First-principles data

SrBi12Sc10HfO36 (P1); r²SCANh; conventional cell volume 835.2 Å³; number of atoms in the cell 60; volume per atom 13.92 Å³
CuPCl (Cmcm); r²SCAN+rVV10; volume of the unit cell 229.8 Å³; number of atoms in the cell 12
Al3O3(BO3) (P63/m); DFT-HSE06; cell volume V (20 atoms) 180.4 Å³
LiZnIn2Br5 (Cmc21); r²SCAN+rVV10; unit-cell volume 1035 Å³; number of formula units Z 4
Pd2AuCu3 (P4/mmm); DFT (LDA); volume of the unit cell (Z = 1) 77.91 Å³
BeHgZn2S4 (R3m); DFT-r2SCAN; unit-cell volume (hexagonal axes) 472.3 Å³; number of atoms in the cell 24; volume per atom 19.68 Å³
ScGaSeS2 (Pmn21); DFT-r2SCAN; conventional cell volume (Z = 2) 225.6 Å³; volume per atom 22.56 Å³
Zr3V3N4 (R32); r²SCAN+SOC; cell volume V (hexagonal axes, Z = 3) 360.2 Å³
SiO2 (C2/m); DFT-r2SCAN; conventional cell volume (Z = 6) 147.0 Å³
AgCu (P4/nmm); PET-OMAD-S (machine-learned potential); unit cell volume 56.06 Å³; number of atoms in the cell 4; volume per atom 14.01 Å³
Ba2IrCu (R3m); PET-OMAD-S (machine-learned potential); cell volume (hexagonal axes) 414.9 Å³; number of atoms in the cell 12
NbS3-I; r²SCAN+rVV10; conventional cell volume (Z = 4) 307.4 Å³
KRb2F3 (I4/mmm); SevenNet-l3i5 (machine-learned potential); volume of the conventional unit cell 359.6 Å³; number of formula units Z 2
CsRbLi2S2 (P4mm); PET-OMat-S (machine-learned potential); unit cell volume 154.2 Å³; number of formula units Z 1
CaNbO2S (P4/mmm); DFT-PBE; cell volume (5 atoms) 80.96 Å³
Ba2ZrSnO6 (P4/mmm); DFT-r2SCAN; cell volume V 144.9 Å³; number of formula units Z 1
ZrRhPt (P63/mmc); DFT-HSE06; unit cell volume 98.18 Å³; number of atoms in the cell 6; volume per atom 16.36 Å³
Cd3Zn2Se2S2Te (Imm2); Stillinger-Weber (force field); unit cell volume 511.1 Å³; number of atoms in the cell 20
Zr4Ni8AlGaSb2 (C2/m); DFT-PBEsol; unit-cell volume 476.5 Å³; number of formula units Z 2
Sr5Sb2PO12 (P-1); SevenNet-0 (machine-learned potential); cell volume (Z = 1) 276.4 Å³
HfMn2AsP (P4/mmm); MACE-MPA-0 (machine-learned potential) (remark: doubtful: it relaxed to a cell whose proportions differ from the given one's by over 8%); unit cell volume 141.9 Å³; number of atoms in the cell 10
K2O2 (Cmce); DFT-PBE; unit-cell volume 633.6 Å³; number of formula units Z 8
TiCo3 (I4/mmm); DFT-PBE; cell volume V 94.44 Å³; number of formula units Z 2
Co3NiF4Br4 (Cm); rVV10; volume of the conventional unit cell 450.1 Å³; number of formula units Z 2
L21 Ni2ZrAl; BLYP; unit-cell volume 238.7 Å³; number of formula units Z 4; volume per atom 14.92 Å³
BiHf5Si5BO24 (Imm2); r²SCAN+rVV10; volume of the conventional unit cell 762.5 Å³; number of atoms in the cell 72
SrHCl (P4/nmm); DFT-r2SCAN; unit cell volume 117.5 Å³; number of atoms in the cell 6
MgHg3S2Te2 (Amm2); PET-OMAD-S (machine-learned potential); cell volume V (16 atoms) 467.1 Å³
Eu2CrMnAs4 (Imm2); PET-OMat-S (machine-learned potential); cell volume V 330.1 Å³; number of atoms in the cell 16; volume per atom 20.63 Å³
stannite Cu2CdGeSe4 (I-42m); DFT-PBEsol; unit cell volume 362.0 Å³; number of formula units Z 2
Ba2Ag4Sn3Ge (Amm2); DFT-r2SCAN; volume of the unit cell 519.7 Å³; number of formula units Z 2; volume per atom 25.99 Å³
Mg4ZnS2Te2Se (Cm); MACE-MPA-0 (machine-learned potential); unit cell volume 548.2 Å³; number of formula units Z 2